Task: estimate the r2SCAN (on a learned potential's structures, which DFT didn't relax again where its forces were small, with any size correction from that potential's own relaxations) result for tetragonal sodium calcium bismuth oxide (NaCaBiO4) (P4_122, no. 91) (ion: Na, by: vacancy, directions: 1).
Answer: diffusion barrier of sodium vacancies along the easiest route 0.22 eV